First-principles data

r2SCAN+rVV10 run on C12H9Cl3N2Sn (space group P-1) finished: cell volume = 678.8 Å³, number of atoms in the cell = 54
SevenNet-0 (machine-learned potential) run on Cu2ZnHfS4 (space group P-42m, No. 111) finished: cell volume = 161.6 Å³, number of atoms in the cell = 8
GGA-PBE run on Ni3ZnO4 (space group Pm-3n, No. 223) finished: cell volume (16 atoms) = 153.6 Å³
SevenNet-0+D3(BJ) (machine-learned potential) run on KNa2Au3P2 (space group R-3m, No. 166) finished: cell volume (hexagonal axes) = 537.8 Å³, number of atoms in the cell = 24
r2SCAN+rVV10 run on Rb2Cd5As4 (space group Cmcm, No. 63) finished: cell volume (Z = 4) = 1175 Å³
GGA-PBEsol run on InGa2Al3N6 (space group Cm, No. 8) finished: cell volume (24 atoms) = 276.5 Å³, volume per atom = 11.52 Å³
SCAN+rVV10 run on ScPt5As (space group P4/mmm, No. 123) finished: cell volume = 109.3 Å³, number of atoms in the cell = 7, volume per atom = 15.61 Å³
GGA-PBEsol run on HfRhGe (space group P-62m, No. 189) finished: cell volume = 144.3 Å³, number of atoms in the cell = 9